Computed values

Q: What does r²SCAN give for GaSiO3 (P-31m, trigonal)?
A: The energy above hull (E_hull) is 59 meV/atom, the crystal binding energy relative to isolated atoms is 5.67 eV atom⁻¹ and the density is 4.24 g/cc.

Q: What does r²SCAN give for SrZrN2 (P4/nmm, tetragonal)?
A: The energy above hull (E_hull) is 0.0 meV/atom, the crystal binding energy relative to isolated atoms is 5.83 eV atom⁻¹ and the density is 5.05 g/cc.

Task: estimate the r2SCAN+U result for AlNbVO6 (P42nm).
Answer: energy above hull (E_hull) 36 meV/atom and density 4.87 g/cc

Q: What does r²SCAN give for Ca2BiTaO6 (Cmc21)?
A: The energy above hull (E_hull) is 69 meV/atom, the crystal binding energy relative to isolated atoms is 5.90 eV atom⁻¹, the density is 6.09 g/cc and the formation enthalpy with spin-orbit coupling is -2.716 eV atom⁻¹.